DFT results

We ran r²SCAN on Ir3Ti2Mg in No. 123 and found that its DOS at the Fermi level (SOC included) is 0.52 per eV per atom and its SOC-corrected cohesive energy is 5.87 eV atom⁻¹.